DFT results

According to r2SCAN, amorphous Fe61P23Ti9B7 (remark: a learned potential made the glass) has a vibrational entropy at 300 K of 3.22 k_B per atom and a vibrational zero-point energy of 44.5 meV atom⁻¹.